First-principles data

compound, symmetry, method, result
Sr4Ti3NbO12, Im-3m, r2SCAN+U, n(Ti 3d) per atom summed over filled states 2.0; centre of gravity of the occupied Ti 3d states with respect to the Fermi energy -5.75 eV; n(Nb 4d) per atom summed over filled states 2.7; centre of gravity of the occupied Nb 4d states with respect to the Fermi energy -6.84 eV; n(O 2p) per atom summed over filled states 5.1; centre of gravity of the occupied O 2p states with respect to the Fermi energy -5.25 eV
RbC2N7O6, "P-1, No. 2", r2SCAN meta-GGA, n(O 2p) per atom summed over filled states 4.3; band center ε_2p − E_VBM of occupied O states -3.74 eV
Ti4V(PO4)6, "R-3, No. 148", r2SCAN+U, n(Ti 3d) per atom summed over filled states 1.9; band center ε_3d − E_VBM of occupied Ti states -5.82 eV; n(V 3d) per atom summed over filled states 3.4; band center ε_3d − E_VBM of occupied V states -0.63 eV; n(P 3p) per atom summed over filled states 1.0; band center ε_3p − E_VBM of occupied P states -7.14 eV
C28H26CuN4O10, "P-1, No. 2", r2SCAN+rVV10, n(C 2p) per atom summed over filled states 2.5; band center ε_2p − E_VBM of occupied C states -5.39 eV; n(O 2p) per atom summed over filled states 4.7; band center ε_2p − E_VBM of occupied O states -3.77 eV
magnesium tin nitride, "Pna21, No. 33", r2SCAN meta-GGA, n(Sn 5s) per atom summed over filled states 1.0; band center ε_5s − E_VBM of occupied Sn states -7.99 eV; n(Sn 5p) per atom summed over filled states 1.2; band center ε_5p − E_VBM of occupied Sn states -3.04 eV; n(N 2p) per atom summed over filled states 4.6; band center ε_2p − E_VBM of occupied N states -1.95 eV
RbCdInF6, "Imma, No. 74", r2SCAN meta-GGA, n(Rb 4p) per atom summed over filled states 6.0; band center ε_4p − E_VBM of occupied Rb states -8.42 eV; n(Cd 4d) per atom summed over filled states 9.9; band center ε_4d − E_VBM of occupied Cd states -4.88 eV; n(In 5s) per atom summed over filled states 0.4; band center ε_5s − E_VBM of occupied In states -5.03 eV
RuPdPt2, "P4/mmm, No. 123", r2SCAN meta-GGA, n(Ru 4d) per atom summed over filled states 7.1; centre of gravity of the occupied Ru 4d states with respect to the Fermi energy -3.25 eV; n(Pd 4d) per atom summed over filled states 9.3; centre of gravity of the occupied Pd 4d states with respect to the Fermi energy -2.77 eV; n(Pt 5d) per atom summed over filled states 8.8; centre of gravity of the occupied Pt 5d states with respect to the Fermi energy -3.89 eV
Ca2MgPt2Ga3, "Cm, No. 8", r2SCAN meta-GGA, n(Pt 5d) per atom summed over filled states 9.2; centre of gravity of the occupied Pt 5d states with respect to the Fermi energy -3.60 eV; n(Ga 4s) per atom summed over filled states 1.4; centre of gravity of the occupied Ga 4s states with respect to the Fermi energy -6.34 eV; n(Ga 4p) per atom summed over filled states 2.6; centre of gravity of the occupied Ga 4p states with respect to the Fermi energy -2.79 eV
Ti8WSb2, "Immm, No. 71", r2SCAN meta-GGA, n(Sb 5p) per atom summed over filled states 3.8; centre of gravity of the occupied Sb 5p states with respect to the Fermi energy -4.21 eV
Cr2Pu3N6, "I4/mmm, No. 139", r2SCAN meta-GGA, n(N 2p) per atom summed over filled states 3.9; centre of gravity of the occupied N 2p states with respect to the Fermi energy -3.89 eV
SbP4O12, "P21, No. 4", r2SCAN meta-GGA, n(O 2p) per atom summed over filled states 4.8; band center ε_2p − E_VBM of occupied O states -4.38 eV
BaZr4(PO4)6, R-3, r2SCAN meta-GGA, n(Ba 5p) per atom summed over filled states 6.0; band center ε_5p − E_VBM of occupied Ba states -10.44 eV; n(Zr 4d) per atom summed over filled states 1.7; band center ε_4d − E_VBM of occupied Zr states -3.74 eV; n(P 3p) per atom summed over filled states 1.0; band center ε_3p − E_VBM of occupied P states -4.86 eV
Tc(CO)3(OH)·H2O, "I-4, No. 82", r2SCAN+rVV10, n(Tc 4d) per atom summed over filled states 5.8; band center ε_4d − E_VBM of occupied Tc states -1.94 eV; n(H 1s) per atom summed over filled states 0.3; band center ε_1s − E_VBM of occupied H states -7.35 eV; n(C 2p) per atom summed over filled states 2.1; band center ε_2p − E_VBM of occupied C states -5.35 eV
Y2Cu4Ga3Sn, "P-4m2, No. 115", r2SCAN meta-GGA, n(Y 4d) per atom summed over filled states 2.1; centre of gravity of the occupied Y 4d states with respect to the Fermi energy -2.30 eV; n(Cu 3d) per atom summed over filled states 9.7; centre of gravity of the occupied Cu 3d states with respect to the Fermi energy -3.44 eV; n(Ga 4s) per atom summed over filled states 1.2; centre of gravity of the occupied Ga 4s states with respect to the Fermi energy -6.69 eV
C10H9ClO3, "P-1, No. 2", r2SCAN+rVV10, n(Cl 3p) per atom summed over filled states 5.1; band center ε_3p − E_VBM of occupied Cl states -2.65 eV
lanthanum sulfide, "P21/m, No. 11", r2SCAN+rVV10, n(La 5d) per atom summed over filled states 1.7; n(La 4f) per atom summed over filled states 0.2; band center ε_4f − E_VBM of occupied La states -1.30 eV; n(S 3p) per atom summed over filled states 4.7; band center ε_3p − E_VBM of occupied S states -1.75 eV
CaAg3Au, "I4mm, No. 107", r2SCAN meta-GGA, n(Ag 4d) per atom summed over filled states 9.9; centre of gravity of the occupied Ag 4d states with respect to the Fermi energy -4.79 eV; n(Au 5d) per atom summed over filled states 9.8; centre of gravity of the occupied Au 5d states with respect to the Fermi energy -4.72 eV
Zr6PdGa, Pm-3, r2SCAN meta-GGA, n(Zr 4d) per atom summed over filled states 3.1; centre of gravity of the occupied Zr 4d states with respect to the Fermi energy -1.33 eV; n(Pd 4d) per atom summed over filled states 9.1; centre of gravity of the occupied Pd 4d states with respect to the Fermi energy -3.38 eV; n(Ga 4s) per atom summed over filled states 1.2; centre of gravity of the occupied Ga 4s states with respect to the Fermi energy -6.66 eV
ZrGa2Al6, "C2/m, No. 12", r2SCAN meta-GGA, n(Zr 4d) per atom summed over filled states 3.4; centre of gravity of the occupied Zr 4d states with respect to the Fermi energy -2.12 eV; n(Ga 4s) per atom summed over filled states 1.1; centre of gravity of the occupied Ga 4s states with respect to the Fermi energy -6.16 eV; n(Ga 4p) per atom summed over filled states 2.1; centre of gravity of the occupied Ga 4p states with respect to the Fermi energy -3.92 eV
Zr2NiRuBi2, "I-42d, No. 122", r2SCAN meta-GGA, n(Bi 6s) per atom summed over filled states 1.6; band center ε_6s − E_VBM of occupied Bi states -11.50 eV; n(Bi 6p) per atom summed over filled states 3.6; band center ε_6p − E_VBM of occupied Bi states -3.35 eV
Tb3NS3, "Pnma, No. 62", r2SCAN meta-GGA, n(Tb 5d) per atom summed over filled states 1.7; band center ε_5d − E_VBM of occupied Tb states -2.74 eV; n(N 2p) per atom summed over filled states 4.1; band center ε_2p − E_VBM of occupied N states -1.20 eV; n(S 3p) per atom summed over filled states 4.8; band center ε_3p − E_VBM of occupied S states -2.22 eV
BiAl(PO4)2, "C2/m, No. 12", r2SCAN meta-GGA, n(P 3p) per atom summed over filled states 1.1; band center ε_3p − E_VBM of occupied P states -5.21 eV; n(O 2p) per atom summed over filled states 5.1; band center ε_2p − E_VBM of occupied O states -2.93 eV
Ba2SrUO6, P21/c, r2SCAN meta-GGA, n(Ba 5p) per atom summed over filled states 5.9; band center ε_5p − E_VBM of occupied Ba states -10.69 eV; n(U 6d) per atom summed over filled states 1.8; band center ε_6d − E_VBM of occupied U states -2.64 eV; n(U 5f) per atom summed over filled states 2.5; band center ε_5f − E_VBM of occupied U states -1.50 eV
Cd2TeO5, C2/c, r2SCAN meta-GGA, n(Cd 4d) per atom summed over filled states 9.9; band center ε_4d − E_VBM of occupied Cd states -6.41 eV; n(Te 5s) per atom summed over filled states 0.7; band center ε_5s − E_VBM of occupied Te states -9.75 eV; n(Te 5p) per atom summed over filled states 1.2; band center ε_5p − E_VBM of occupied Te states -5.51 eV
Ca2Au3As, "Fmmm, No. 69", r2SCAN meta-GGA, n(Au 5d) per atom summed over filled states 9.8; centre of gravity of the occupied Au 5d states with respect to the Fermi energy -4.73 eV; n(As 4s) per atom summed over filled states 1.8; centre of gravity of the occupied As 4s states with respect to the Fermi energy -11.11 eV; n(As 4p) per atom summed over filled states 4.4; centre of gravity of the occupied As 4p states with respect to the Fermi energy -3.14 eV
HfZr5C4, "C2/m, No. 12", r2SCAN meta-GGA, n(Hf 5d) per atom summed over filled states 2.8; n(Zr 4d) per atom summed over filled states 2.8; centre of gravity of the occupied Zr 4d states with respect to the Fermi energy -2.47 eV; n(C 2p) per atom summed over filled states 3.3; centre of gravity of the occupied C 2p states with respect to the Fermi energy -3.11 eV
AcGaS3, "C2/m, No. 12", r2SCAN+rVV10, n(S 3p) per atom summed over filled states 4.6; band center ε_3p − E_VBM of occupied S states -2.01 eV
Mg5NiPt6, "Immm, No. 71", r2SCAN meta-GGA, n(Ni 3d) per atom summed over filled states 8.8; centre of gravity of the occupied Ni 3d states with respect to the Fermi energy -1.76 eV; n(Pt 5d) per atom summed over filled states 9.3; centre of gravity of the occupied Pt 5d states with respect to the Fermi energy -3.23 eV
BaSrRhO3, "C2/m, No. 12", r2SCAN meta-GGA, n(Ba 5p) per atom summed over filled states 5.9; centre of gravity of the occupied Ba 5p states with respect to the Fermi energy -12.17 eV; n(Rh 4d) per atom summed over filled states 7.6; centre of gravity of the occupied Rh 4d states with respect to the Fermi energy -2.24 eV; n(O 2p) per atom summed over filled states 5.1; centre of gravity of the occupied O 2p states with respect to the Fermi energy -3.34 eV
CeAm4N5, R-3m, r2SCAN meta-GGA, n(Am 5f) per atom summed over filled states 6.3; centre of gravity of the occupied Am 5f states with respect to the Fermi energy -0.71 eV; n(N 2p) per atom summed over filled states 3.8; centre of gravity of the occupied N 2p states with respect to the Fermi energy -2.72 eV
LaPdSn3, Cmmm, r2SCAN meta-GGA, n(La 5d) per atom summed over filled states 2.2; centre of gravity of the occupied La 5d states with respect to the Fermi energy -2.15 eV; n(La 4f) per atom summed over filled states 0.1; centre of gravity of the occupied La 4f states with respect to the Fermi energy -1.63 eV; n(Pd 4d) per atom summed over filled states 9.3; centre of gravity of the occupied Pd 4d states with respect to the Fermi energy -3.75 eV
Sc6ZrSn, "P4/mmm, No. 123", r2SCAN meta-GGA, n(Sc 3d) per atom summed over filled states 1.8; centre of gravity of the occupied Sc 3d states with respect to the Fermi energy -1.00 eV; n(Zr 4d) per atom summed over filled states 3.3; centre of gravity of the occupied Zr 4d states with respect to the Fermi energy -0.86 eV; n(Sn 5s) per atom summed over filled states 1.5; centre of gravity of the occupied Sn 5s states with respect to the Fermi energy -7.75 eV